First-principles data

| Formula | Symmetry | Theory | Result |
|---|---|---|---|
| Cs2SrNiF6 | Fm-3m | r2SCAN+U | unit cell volume 702.0 Å³; number of atoms in the cell 40 |
| rocksalt CTa | - | r2SCAN | cell volume V 89.04 Å³; number of formula units Z 4; volume per atom 11.13 Å³ |
| Sr-åkermanite (MgO$_{7}$Si$_{2}$Sr$_{2}$) | - | r2SCAN+rVV10 | unit-cell volume 328.1 Å³; number of formula units Z 2 |
| potassium bismuth plutonium oxide (K$_{4}$BiPu$_{3}$O$_{12}$) | I4/mmm, #139 | r2SCAN | volume of the unit cell 632.8 Å³; number of atoms in the cell 40; volume per atom 15.82 Å³ |
| ZrTi2Ga4 | I4/mmm | AM05 | cell volume V 226.4 Å³; number of formula units Z 2 |
| Nb2TiMo4 | R3m | r2SCAN | unit cell volume (hexagonal axes, 21 atoms) 341.3 Å³ |
| copper chromium titanium sulfide (CuCrTiS$_{4}$) | Ima2, #46 | PBEsol | unit cell volume (Z = 4) 472.1 Å³ |
| Br$_{2}$ClF$_{4}$INa$_{4}$ | Amm2, #38 | r2SCAN | conventional cell volume (Z = 2) 489.4 Å³; volume per atom 20.39 Å³ |
| rock-salt AgF | Fm-3m | PBEsol | unit-cell volume (Z = 4) 116.8 Å³ |
| Ge$_{3}$SiSn$_{4}$ | Cm, #8 | PW91 | unit-cell volume 474.0 Å³; number of formula units Z 2 |
| powellite (CaMoO$_{4}$) | - | PBE | volume of the conventional unit cell (Z = 4) 323.3 Å³ |
| Ag$_{2}$O$_{4}$S | Fd$\bar{3}$m, #227 | r2SCAN | conventional cell volume 698.9 Å³; number of atoms in the cell 56 |
| O3-CoNaO$_{2}$ | R$\bar{3}$m, #166 | LDA | unit cell volume (hexagonal axes) 106.4 Å³; number of formula units Z 3; volume per atom 8.867 Å³ |
| La$_{3}$LuS$_{4}$SeTe | P1, #1 | PBEsol | cell volume 315.2 Å³; number of formula units Z 1 |
| Pd-Au-Ga compound Pd$_{3}$Au$_{2}$Ga$_{2}$ | C2/m, #12 | BEEF-vdW | unit cell volume (14 atoms) 238.7 Å³ |
| Ba4PbBi3O12 | C2/m | r2SCAN | unit-cell volume (40 atoms) 655.2 Å³ |
| Hf-Rh-Co compound Hf$_{3}$RhCo$_{2}$ | Cmmm, #65 | PBEsol | unit-cell volume 187.1 Å³; number of formula units Z 2 |
| InBP2 | R3m | r2SCAN | unit cell volume (hexagonal axes) 219.2 Å³; number of atoms in the cell 12 |
| tin oxide (SnO$_{2}$) | P3$_{2}$21, #154 | PBEsol | cell volume V (9 atoms) 148.1 Å³ |
| Ba$_{2}$OTe | P4/nmm, #129 | r2SCAN | cell volume V 258.8 Å³; number of formula units Z 2 |
| ScGaAl2N4 | P-42m | PBE | volume of the unit cell 95.41 Å³; number of atoms in the cell 8 |
| Cd$_{2}$SSe | R3m, #160 | SevenNet-l3i5+D3(BJ) (machine-learned potential) | cell volume V (hexagonal axes, 12 atoms) 323.7 Å³ |
| cesium tungsten oxide (CsW$_{2}$O$_{6}$) | Fd$\bar{3}$m, #227 | r2SCAN | unit cell volume (Z = 8) 1103 Å³; volume per atom 15.32 Å³ |
| RuIr2ZnGa2SnGe | Pnn2 | r2SCAN | unit cell volume 503.7 Å³; number of atoms in the cell 32 |